Simulation summary

At the r²SCAN+rVV10 level, C15H10BF2NO (#2) shows a B0 of 15 GPa.
According to r2SCAN, RhSb2 (P21/c) has a B0 of 114 GPa.
At the PBEsol level, Fe3Al4 (#139) (remark: doubtful: the cell is unstable against strain in DFT) shows a B0 of 147 GPa.
According to MACE-MPA-0 (machine-learned potential), Sc4Rh3Cu (#123) has a B0 of 117 GPa.
At the r2SCAN level, Pr3Pd2PtAl3 (#189) shows a B0 of 91 GPa.
According to r2SCAN, La6AlBi (#123) has a B0 of 41 GPa.
According to r2SCAN, NbAgCo3Ni (R3m) (remark: doubtful) has a B0 of 189 GPa.
According to r2SCAN, Sc5Ni2Pt (#140) has a B0 of 94 GPa.
According to r2SCAN, Ni5AlAs2 (#71) has a B0 of 171 GPa.
According to r2SCAN, Ti2InN MAX phase has a B0 of 151 GPa.
According to r2SCAN, stannite Cu2HgSnS4 has a B0 of 71 GPa.
At the r2SCAN level, Bi2GeO5 (#15) shows a B0 of 51 GPa.
At the r2SCAN level, Ba2TiO3(TeO3) (#146) shows a B0 of 67 GPa.
At the r2SCAN level, VSb2 (#140) shows a B0 of 71 GPa.
At the r2SCAN level, LaNi5Sn (#194) shows a B0 of 139 GPa.
According to r2SCAN, Nb13Ge3 (#202) has a B0 of 182 GPa.